DFT results

| Crystal | Space group | Functional | Remark | Result |
|---|---|---|---|---|
| Mg$_{5}$CdO$_{6}$ | C2/m, No. 12 | SevenNet-0+D3(BJ) (machine-learned potential) | - | unit cell volume (24 atoms) 240.5 Å³; volume per atom 10.02 Å³ |
| pyrophanite (MnTiO3) | R-3 | BEEF-vdW | - | cell volume (hexagonal axes, 30 atoms) 334.8 Å³; volume per atom 11.16 Å³ |
| L21 TiFe$_{2}$Ga | - | PET-OMat-S (machine-learned potential) | - | conventional cell volume 198.1 Å³; number of formula units Z 4 |
| Mg$_{3}$BN$_{3}$ | P4/mmm, No. 123 | r²SCAN | - | cell volume V (Z = 1) 74.29 Å³ |
| K$_{4}$SnS$_{4}$ | P$\bar{4}$3m, No. 215 | PBE | - | conventional cell volume (9 atoms) 284.7 Å³ |
| VB | I4$_{1}$/amd, No. 141 | r²SCAN | - | unit cell volume (16 atoms) 143.7 Å³ |
| SnF4 | I4/mmm | r²SCAN+D3(BJ) | - | cell volume V 124.3 Å³; number of formula units Z 2 |
| Sc6Rh5Ge | Immm | PBEsol | - | unit-cell volume 397.1 Å³; number of atoms in the cell 24 |
| GaAs | P4$_{2}$/mnm, No. 136 | CHGNet 0.3.0 (machine-learned potential) | - | unit-cell volume (8 atoms) 199.8 Å³ |
| PtAgCuNi | Pmmm | EAM (force field) | - | cell volume 53.78 Å³; number of atoms in the cell 4 |
| PbCd2STe2 | Imm2 | r²SCAN | - | cell volume (Z = 2) 423.7 Å³; volume per atom 35.31 Å³ |
| MgAl | P4/mmm, No. 123 | BEEF-vdW | - | unit cell volume (Z = 1) 38.26 Å³ |
| Ta2W | I4/mmm | PBEsol | - | unit cell volume 101.4 Å³; number of atoms in the cell 6 |
| MgNi$_{2}$Ge$_{2}$ | I4/mmm, No. 139 | r²SCAN | - | conventional cell volume (10 atoms) 151.0 Å³; volume per atom 15.10 Å³ |
| Ti$_{3}$C$_{2}$N | P$\bar{3}$m1, No. 164 | SevenNet-l3i5 (machine-learned potential) | - | cell volume V (Z = 1) 60.16 Å³ |
| Y$_{2}$Ni$_{2}$Au | Cmmm, No. 65 | r²SCAN | - | cell volume V (Z = 2) 190.4 Å³; volume per atom 19.04 Å³ |
| CoCuAl$_{2}$ | P4/mmm, No. 123 | PET-OMat-S (machine-learned potential) | - | unit-cell volume 49.76 Å³; number of atoms in the cell 4 |
| Rh$_{3}$Co$_{5}$ | I$\bar{4}$m2, No. 119 | PET-OMat-S (machine-learned potential) | - | cell volume (16 atoms) 195.4 Å³; volume per atom 12.21 Å³ |
| Y$_{3}$RhCu$_{2}$ | P4/mmm, No. 123 | r²SCAN | - | unit cell volume (6 atoms) 123.2 Å³; volume per atom 20.54 Å³ |
| Ti$_{2}$Mn$_{2}$Co$_{2}$AlGe | P$\bar{4}$m2, No. 115 | r²SCAN | doubtful | unit cell volume (Z = 1) 107.0 Å³; volume per atom 13.37 Å³ |
| TiCu$_{7}$ | P$\bar{6}$m2, No. 187 | r²SCAN | - | conventional cell volume (8 atoms) 97.13 Å³; volume per atom 12.14 Å³ |
| TaNb$_{2}$O$_{4}$(PO$_{4}$)$_{2}$F | P2$_{1}$/c, No. 14 | r²SCAN+rVV10 | - | volume of the unit cell 515.2 Å³; number of formula units Z 2; volume per atom 14.31 Å³ |
| ZnWO$_{4}$ | I4$_{1}$/a, No. 88 | LDA | - | conventional cell volume (Z = 4) 245.9 Å³; volume per atom 10.25 Å³ |
| Ir$_{2}$CuPtAl$_{4}$ | C222, No. 21 | LDA | - | cell volume V (16 atoms) 214.3 Å³ |